CaIrZnGa [Cmc2₁, no. 36]; r2SCAN; calculated Eg^SOC: 0.00 eV
VPd6Te [P4/mmm]; r2SCAN; calculated Eg^SOC: 0.00 eV
Sr8Ga8O19 [Cm]; HSE06; calculated Eg^SOC: 3.22 eV; volumetric mass density: 5.45 g/cm^3; energy relative to competing phases: 72 meV per atom
BaSr3Ir [Cmcm]; r2SCAN+rVV10; calculated Eg^SOC: 0.00 eV
SrPtF₅ [C2/c, no. 15]; HSE06; calculated Eg^SOC: 0.00 eV
Y4PtS3 [Cmmm]; r2SCAN; calculated Eg^SOC: 0.00 eV
Sc₆Pb₅ [Ibam, no. 72]; r2SCAN; calculated Eg^SOC: 0.00 eV
Ta₄Nb₄V [I4/mmm, no. 139]; r2SCAN; calculated Eg^SOC: 0.00 eV
IrPdSb [P4/nmm]; HSE06; calculated Eg^SOC: 0.00 eV
ScRh₆Sb₄ [P6̄m2, no. 187]; r2SCAN; calculated Eg^SOC: 0.00 eV
Mn₄Pt₁₅Al [P4/mmm, no. 123]; r2SCAN; calculated Eg^SOC: 0.00 eV
IrCu₂Zn [P4/mmm, no. 123]; r2SCAN; calculated Eg^SOC: 0.00 eV
La₆Ag₅Sn [Immm, no. 71]; r2SCAN; calculated Eg^SOC: 0.00 eV
ordered AgTe₀.₅Se₀.₂₅S₁.₂₅ [Amm2, no. 38]; HSE06; calculated Eg^SOC: 0.00 eV
BaYAu₂Ge₂ [P3̄m1, no. 164]; r2SCAN; calculated Eg^SOC: 0.00 eV
ZnGeAs1.25P0.75 [I-42d], random alloy; HSE06; calculated Eg^SOC: 1.44 eV
Ca₆PtAg₃ [P2₁/m, no. 11]; r2SCAN; calculated Eg^SOC: 0.00 eV
Pt4GaBi5 [C2/m]; r2SCAN; calculated Eg^SOC: 0.00 eV
Ba₂SnN₂ [Cmce, no. 64]; HSE06; calculated Eg^SOC: 0.00 eV
AlNb0.65Ta0.35O4 [C2/m], random alloy; HSE06; calculated Eg^SOC: 5.22 eV; calculated minimum vertical gap between the valence and conduction bands: 5.50 eV; calculated bandgap bowing coefficient b: 0.59 eV
MgZrIrPd [F-43m]; r2SCAN; calculated Eg^SOC: 0.00 eV
BaPt₄In₄ [P4₂/nmc, no. 137]; r2SCAN; calculated Eg^SOC: 0.00 eV
ordered Ba₀.₅Ca₀.₅AgBi [P3̄m1, no. 164]; HSE06; calculated Eg^SOC: 0.00 eV
La2Au3Zn4Al [P-4m2]; r2SCAN; calculated Eg^SOC: 0.00 eV